Simulation summary

Within GGA-PBEsol, YNi<sub>4</sub>Si (space group Cmmm, #65) is found to have a unit cell volume of 157.5 Å³ and a number of atoms in the cell of 12.
Within SevenNet-0 (machine-learned potential), Cd<sub>2</sub>ZnO<sub>3</sub> (space group P-6m2, #187) is found to have a unit cell volume (Z = 2) of 177.3 Å³.
magnesium aluminate (MgAl<sub>2</sub>O<sub>4</sub>) (space group Cmcm, #63) was studied in OFR2, where its unit cell volume (Z = 4) equals 238.7 Å³.
Within r²SCAN, Co2N (space group Pnnm) is found to have a unit cell volume (Z = 2) of 53.35 Å³ and a volume per atom of 8.892 Å³.
Within GGA-PBEsol, hexagonal WO3 (space group P6/mmm) is found to have a unit cell volume (Z = 3) of 179.9 Å³.
La<sub>2</sub>Rh<sub>3</sub>Pt (space group R-3m, #166) was studied in GGA-PBEsol, where its unit cell volume (hexagonal axes, 18 atoms) equals 331.6 Å³ and its volume per atom equals 18.42 Å³.
Within r²SCAN, HfZrN (space group Cmmm) is found to have a unit cell volume of 189.0 Å³ and a number of atoms in the cell of 12.
Within HSE, GaAlPSb (space group P222<sub>1</sub>, #17) is found to have a unit cell volume of 196.1 Å³, a number of formula units Z of 2 and a volume per atom of 24.51 Å³.
Within r²SCAN, YMgFe<sub>2</sub> (space group Pmma, #51) is found to have a unit cell volume (Z = 2) of 152.8 Å³.
Within GGA-PBEsol, Zr4HfN5 (space group R-3m) is found to have a unit cell volume (hexagonal axes) of 351.2 Å³ and a number of atoms in the cell of 30.
defect chalcopyrite zinc gallium selenide was studied in r²SCAN, where its unit cell volume (14 atoms) equals 338.7 Å³.
SrCuMnAs2 (space group I-4m2) was studied in GGA-PBEsol, where its unit cell volume equals 192.9 Å³, its number of atoms in the cell equals 10 and its volume per atom equals 19.29 Å³.
Within PBE+U, Cs4NiO3 (space group P-1) is found to have a unit cell volume (16 atoms) of 434.7 Å³.
CuSiAsTe (space group R3m, #160) was studied in HSE12+SOC, where its unit cell volume (hexagonal axes) equals 280.6 Å³ and its number of atoms in the cell equals 12.
In<sub>5</sub>AlN<sub>6</sub> (space group R3, #146) was studied in r²SCAN, where its unit cell volume (hexagonal axes, 36 atoms) equals 524.9 Å³.
platinum (Pt) (space group I4/mmm, #139) was studied in TPSS, where its unit cell volume equals 30.99 Å³ and its number of atoms in the cell equals 2.